| Compound | Space group | Functional | Remark | Result | measured |
|---|---|---|---|---|---|
| iron ruthenium sulfide Fe3RuS8 | #10 | r2SCAN+rVV10 | - | density 5.23 g/cm³; energy above competing phases 25 meV/atom | - |
| amorphous Al60Si23Ta17 oxide | - | r2SCAN+rVV10 | a learned potential made the glass | density 4.00 g/cm³ | - |
| strontium zinc antimonide SrZnSb2 | #129 | r2SCAN+rVV10 | - | density 6.00 g/cm³; energy above competing phases -10 meV/atom; cohesive energy 2.99 eV/atom; states at Fermi level 0.13 per eV per atom | - |
| BeAl6As4Se4 | #216 | r2SCAN+rVV10 | - | density 3.86 g/cm³; energy above competing phases 15 meV/atom; cohesive energy 4.07 eV/atom | - |
| ditantalum silicide (Ta2Si) | #140 | r2SCAN | - | density 13.49 g/cm³; energy above competing phases -4 meV/atom; cohesive energy 7.47 eV/atom; states at Fermi level 0.47 per eV per atom | density = 13.54 g/cm³ (X-ray) |
| Sr6PbFe4O10Cl6 | #123 | r2SCAN+U | - | density 4.51 g/cm³; energy above competing phases 42 meV/atom | - |
| amorphous Ga61Sn29Hf10 oxide | - | r2SCAN+rVV10 | a learned potential made the glass | density 6.21 g/cm³ | - |
| calcium manganese iron germanide CaMnFeGe2 | #129 | r2SCAN | - | density 5.47 g/cm³; energy above competing phases 35 meV/atom; cohesive energy 3.95 eV/atom; states at Fermi level 0.36 per eV per atom | - |
| ScHf4C5 | I4/m | r2SCAN | - | density 10.87 g/cm³; energy above competing phases 32 meV/atom; cohesive energy 7.75 eV/atom; states at Fermi level 0.25 per eV per atom | - |
| Mg-Hf-Mo compound MgHf3Mo | #129 | r2SCAN | - | density 10.46 g/cm³; energy above competing phases 82 meV/atom; cohesive energy 5.26 eV/atom; states at Fermi level 0.98 per eV per atom | - |
| amorphous Hf36Si26Nb23Y15 oxide | - | r2SCAN+rVV10 | a learned potential made the glass | density 5.87 g/cm³ | - |
| Au-Zn compound AuZn | #51 | PBEsol | - | density 14.22 g/cm³; mean distance to the nearest neighbour 2.708 Å; lattice constant a 4.463 Å; lattice constant b 3.074 Å; lattice constant c 4.466 Å; mean distance from the Zn site to its 12 nearest neighbours 2.835 Å | - |